Crystal, Symmetry, Method, Result
C18H14Cl4N2O6, P-1, r2SCAN+rVV10, mean Bader charge on carbon atoms 0.35 e; mean Bader charge on hydrogen atoms 0.34 e; mean Bader charge on oxygen atoms -1.26 e; mean Bader charge on nitrogen atoms -1.38 e; mean Bader charge on chlorine atoms -0.19 e
Y3NiAu, C2/m, DFT-r2SCAN, mean Bader charge on yttrium atoms 1.36 e; mean Bader charge on nickel atoms -2.06 e; mean Bader charge on gold atoms -2.01 e
KSe3, C2, r2SCAN+rVV10, mean Bader charge on potassium atoms 0.82 e; mean Bader charge on selenium atoms -0.27 e
Lu3C2H, Immm, DFT-r2SCAN, mean Bader charge on lutetium atoms 1.76 e; mean Bader charge on carbon atoms -2.25 e; mean Bader charge on hydrogen atoms -0.77 e